With DFT-r2SCAN, we obtain for ScNi2B4 (Immm) a permittivity at 633 nm (ε1) of 0.00 and a permittivity at 633 nm (ε2) of 19.
Calculations on PaCrAl (C2/m) with DFT-r2SCAN yield a permittivity at 633 nm (ε1) of 0.26 and a permittivity at 633 nm (ε2) of 26.
With DFT-r2SCAN, we obtain for Sc4GeN3 (P63/mmc) a permittivity at 633 nm (ε1) of -2.3 and a permittivity at 633 nm (ε2) of 7.5.
With DFT-r2SCAN, we obtain for La2Rh2Zn (C2/c) a permittivity at 633 nm (ε1) of 3.5 and a permittivity at 633 nm (ε2) of 20.
With DFT-r2SCAN, we obtain for NbVPd2 (P4/mmm) a permittivity at 633 nm (ε1) of -7.9 and a permittivity at 633 nm (ε2) of 23.
With DFT-r2SCAN, we obtain for Mn2FeAl (Pmmm) a permittivity at 633 nm (ε1) of -2.1 and a permittivity at 633 nm (ε2) of 23.
With DFT-r2SCAN, we obtain for BaNi2Ga (P6_3/mmc) a permittivity at 633 nm (ε1) of -1.3 and a permittivity at 633 nm (ε2) of 12.
With DFT-r2SCAN, we obtain for TaFe3B2 (P6/mmm) a permittivity at 633 nm (ε1) of -0.09 and a permittivity at 633 nm (ε2) of 19.
With DFT-r2SCAN, we obtain for Ca3Ga9Ge2 (Immm) a permittivity at 633 nm (ε1) of -7.8 and a permittivity at 633 nm (ε2) of 25.
Calculations on Cu2Au3Al (Cmmm) with DFT-r2SCAN yield a permittivity at 633 nm (ε1) of -13 and a permittivity at 633 nm (ε2) of 5.4.
With DFT-r2SCAN, we obtain for HfTa2Fe3 (P4/mmm) a permittivity at 633 nm (ε1) of 5.9 and a permittivity at 633 nm (ε2) of 23.
With DFT-r2SCAN, we obtain for Hf2BBi (P6_3/mmc) a permittivity at 633 nm (ε1) of -4.8 and a permittivity at 633 nm (ε2) of 24.
With DFT-r2SCAN, we obtain for L21 YbAu2In a permittivity at 633 nm (ε1) of -21 and a permittivity at 633 nm (ε2) of 10.
Calculations on NaGaPo2 (I4/mcm) with r²SCAN+rVV10 yield a permittivity at 633 nm (ε1) of 16 and a permittivity at 633 nm (ε2) of 13.
With r²SCAN+rVV10, we obtain for Ba2Sb2Te (I4/mmm) a permittivity at 633 nm (ε1) of 0.95 and a permittivity at 633 nm (ε2) of 2.4.
With DFT-r2SCAN, we obtain for LaIrAs2 (Cmcm) a permittivity at 633 nm (ε1) of 4.9 and a permittivity at 633 nm (ε2) of 16.
Calculations on ScNi9Sb2 (P4/mmm) with DFT-r2SCAN yield a permittivity at 633 nm (ε1) of -8.6 and a permittivity at 633 nm (ε2) of 24.
With DFT-r2SCAN, we obtain for ScMg2Rh2 (Cmmm) a permittivity at 633 nm (ε1) of -8.0 and a permittivity at 633 nm (ε2) of 12.
With DFT-r2SCAN, we obtain for V3Rh7 (C2/m) a permittivity at 633 nm (ε1) of -8.7 and a permittivity at 633 nm (ε2) of 56.
With DFT-r2SCAN, we obtain for La2Ni4CuAs3 (P-4m2) a permittivity at 633 nm (ε1) of 2.0 and a permittivity at 633 nm (ε2) of 15.
With DFT-r2SCAN, we obtain for NbVWRu (F-43m) a permittivity at 633 nm (ε1) of -4.6 and a permittivity at 633 nm (ε2) of 32.
With DFT-r2SCAN, we obtain for Mg2ZrIn3 (Cmmm) a permittivity at 633 nm (ε1) of 2.4 and a permittivity at 633 nm (ε2) of 32.
With DFT-r2SCAN, we obtain for La6MgZn5 (Immm) a permittivity at 633 nm (ε1) of -4.1 and a permittivity at 633 nm (ε2) of 22.
Calculations on Ni3Au2Ga2 (R-3m) with DFT-r2SCAN yield a permittivity at 633 nm (ε1) of -7.1 and a permittivity at 633 nm (ε2) of 13.
With DFT-r2SCAN, we obtain for Ti2NiAs2 (P6_3/mmc) a permittivity at 633 nm (ε1) of 4.7 and a permittivity at 633 nm (ε2) of 19.
Calculations on CoNiAs4 (P2/m) with DFT-r2SCAN yield a permittivity at 633 nm (ε1) of 18 and a permittivity at 633 nm (ε2) of 23.
With r²SCAN+rVV10, we obtain for Sc2InTe4 (Cmcm) a permittivity at 633 nm (ε1) of 14 and a permittivity at 633 nm (ε2) of 12.
Calculations on ScTi3N4 (Cmmm) with DFT-r2SCAN yield a permittivity at 633 nm (ε1) of -5.1 and a permittivity at 633 nm (ε2) of 2.2.
With DFT-r2SCAN, we obtain for V4AlC2P (P-6m2) a permittivity at 633 nm (ε1) of 3.2 and a permittivity at 633 nm (ε2) of 20.
With DFT-r2SCAN, we obtain for NiGaAl4 (I4_1/amd) a permittivity at 633 nm (ε1) of 18 and a permittivity at 633 nm (ε2) of 14.
Calculations on Li5Pd6Ge (Cmmm) with DFT-r2SCAN yield a permittivity at 633 nm (ε1) of -9.6 and a permittivity at 633 nm (ε2) of 15.
With DFT-r2SCAN, we obtain for Pt12Ga3Sn (P4/mmm) a permittivity at 633 nm (ε1) of 9.1 and a permittivity at 633 nm (ε2) of 49.